Crystal, Space group, Functional, Worst-axis resistivity scaling figure of merit ρ_0 × λ [×10⁻¹⁶ Ω m²]
InSb4Te7, P-3m1, r2SCAN+rVV10, 178